We ran PBEsol+D3 on the (001) Ca2LaSbO6 surface (space group P21/c) (16.5 Å slab) (remark: doubtful: the cells may differ in a second way, such as a distortion that only some of them made, so their differences needn't come from the stated change) and found that its surface ionization potential (IP) is 4.14 eV.
We ran r2SCAN on the (010) surface of Sr3Ge2B6O16 (space group P-1) (ending in Sr over O, from the bulk band edges) and found that its surface ionization potential (IP) is 5.93 eV.
We ran r2SCAN+rVV10 on the (011) Sc2SeS2 surface (space group Immm) and found that its surface ionization potential (IP) is 6.20 eV.
When a sheet of In2Si2P3Br3 is calculated with PBEsol (remark: doubtful), the ionization potential (IP) is 5.80 eV.
We ran HSE06 on the (001) Mg(NH3)(H5BN)2 surface (space group P21/c) (outermost layer N (out of NH), subsurface half a plane of H, H (out of NH) and HB, from the bulk band edges) and found that its surface ionization potential (IP) is 7.87 eV.
When the (110) BaTiV2O8 surface (space group C2/m) (14.1 Å slab) is calculated with HISS+SOC, the surface ionization potential (IP) is 6.42 eV.
When the (011) C9H9ClCuN5 surface (space group P-1) (outermost layer H, subsurface H and CH, from the bulk band edges) is calculated with HSE06, the surface ionization potential (IP) is 6.50 eV.
We ran r2SCAN on the (102) ordered Ba0.5Ca0.5O surface (space group Pnma) (outermost layer Ba, subsurface O, Ba and O, from the bulk band edges) and found that its surface ionization potential (IP) is 3.48 eV.
We ran r2SCAN on the (100) surface of WTi2VO8 (space group Cmmm) (9.8 Å film) (remark: not the ground state) and found that its surface ionization potential (IP) is 5.18 eV.
We ran HSE06 on the (100) RbSnCl3 surface (space group P21/m) (11.0 Å slab) and found that its surface ionization potential (IP) is 6.54 eV.
When the (01-12) LiNbF6 surface (space group R-3) (outermost layer F, subsurface 2 F, from the bulk band edges) is calculated with HSE06, the surface ionization potential (IP) is 12.03 eV.
When the (100) surface of CdZn4Se5 (space group I-4m2) is calculated with r2SCAN, the surface ionization potential (IP) is 5.89 eV.
We ran r2SCAN on the (010) Mg3MoN4 surface (space group Pmn21) (outermost layer Mg2N2, subsurface MgMoN, from the bulk band edges) and found that its surface ionization potential (IP) is 5.12 eV.
When the (11-20) Sc7BCl12 surface (space group R3) (outermost layer Cl, subsurface Cl, Cl and Sc, from the bulk band edges) is calculated with HSE06, the surface ionization potential (IP) is 4.37 eV.
When the (011) AgZnNiF6 surface (space group C2/c) (outermost layer F, subsurface 2 F, from the bulk band edges) is calculated with r2SCAN+U, the surface ionization potential (IP) is 7.73 eV.
When the (010) surface of CsSbO2 (space group C2/c) (ending in Cs over Sb, from the bulk band edges) is calculated with r2SCAN, the surface ionization potential (IP) is 3.64 eV.